orthorhombic BaPd(010) on top of orthorhombic BaAg2(011) by r²SCAN+rVV10 → work of separation per unit area 0.767 J/m2, minimum interfacial distance 2.82 Å, CPD -0.150 eV
MgZn4(Se2O4)(Se2O5)2(SeO3)2 (P1, No. 1) by r2SCAN → dNN(Se–O) 1.65 Å, dNN(Zn–O) 1.96 Å, dNN(Mg–O) 1.99 Å
Pm-3n Nb3Te(110) on C2/c Ta2O5(100) by r²SCAN+rVV10 (remark: this method failed a lab check: work of separation) → work of separation per unit area 2.60 J/m2
PrHo3S6 (P2_1/m, No. 11) by r2SCAN → high-frequency dielectric constant ε∞ 6.35, ε_ion 9.21, index of refraction 2.52, optical birefringence 0.041, sub-bandgap reflectance 0.187, high-frequency polarizability α∞ 36.0 Å³ per formula unit
Ba(H2PO2)2 (barium hypophosphite) (Ccce, No. 68) by r²SCAN+rVV10 shifted to the HSE06 gap → refractive index extrapolated to infinite wavelength 1.64, high-frequency dielectric constant ε∞ 2.69, optical constant n at 589 nm 1.66, double refraction at long wavelengths 0.013, birefringence at 589 nm 0.013, Abbe number 57
C16H11Cl2CuN3O2 (P-1, No. 2) by r²SCAN+rVV10 → dNN(C–H) 1.08 Å, dNN(C–O) 1.21 Å, dNN(C–N) 1.33 Å, smallest carbon–carbon separation d_min 1.38 Å, dNN(Cu–N) 1.98 Å, dNN(Cu–Cl) 2.23 Å
Pb2SnSTe2 (P3m1, No. 156), biaxially strained by +1.6% in the (0001) plane by vdW-DF3-opt2 → total energy per atom referenced to zero strain 3.059 meV/atom, ⟨σ∥⟩ (tension positive) 1.018 GPa
Eu2GeO4(CO3) (P-1) by r2SCAN → ΔEf -2.43 eV/atom
Ti3Pb (Pm-3n) by MACE-MPA-0 (machine-learned potential) → arithmetic mean of the Voigt and Reuss shear moduli 38.28 GPa, isotropic Young's modulus in the Voigt–Reuss–Hill (VRH) scheme 102.5 GPa, single-crystal elastic constant C11 177.2 GPa, single-crystal elastic constant C12 70.51 GPa, single-crystal elastic constant C44 30.57 GPa, highest phonon frequency at q = 0 for the cell used in the calculation 299.1 1/cm
Ba2GdNbO6 (barium gadolinium niobate) (I4/m, No. 87), (110) facet, top layer O, then GdNbO2, from the bulk band edges by HSE06 → VBM depth below vacuum 6.27 eV
Rb2InGaBr6 (Fm-3m, No. 225) by r²SCAN+rVV10 → electron density-of-states effective mass 0.65 m_e, NC (300 K) 1.3e+19 cm^-3, energy of the next conduction band above the lowest one 3.54 eV, effective mass of a hole (m*h) 0.52 m_e, DOS effective mass m*_DOS (holes) 3.9 m_e, effective density of states in the valence band at 300 K 1.9e+20 cm^-3
HgGe4Te5 (P3m1, No. 156) by r²SCAN+rVV10 → ρ 6.65 g/cm^3, E_compound − E_competing phases 47 meV/atom, cohesive energy of the solid 2.97 eV/atom